First-principles data

At the DFT (LDA) level, ZnPbMg2Se4 in Pm shows a unit cell volume of 204.7 Å³, a number of atoms in the cell of 8 and a volume per atom of 25.59 Å³.

According to DFT-PBE, simple cubic elemental antimony has a unit cell volume (1 atom) of 29.87 Å³.

According to DFT-r2SCAN, V3P in I-4 has a unit cell volume of 407.4 Å³ and a number of formula units Z of 8.

According to DFT-r2SCAN, Ni2LaSi2 in I4/mmm has a unit cell volume of 162.8 Å³ and a number of atoms in the cell of 10.

At the DFT-HSE06 level, AuCs5O2Te in P4/mmm shows a unit cell volume of 354.7 Å³ and a number of formula units Z of 1.

At the DFT-r2SCAN level, Pt3Ge5 in P4/mmm shows a unit cell volume (8 atoms) of 145.7 Å³.

According to r²SCAN+rVV10, Cu3KTe3 in Cmcm has a unit cell volume of 749.0 Å³ and a number of formula units Z of 4.

According to r²SCAN+U, Ni9Na5O16 in P2/m has a unit cell volume of 300.6 Å³ and a number of atoms in the cell of 30.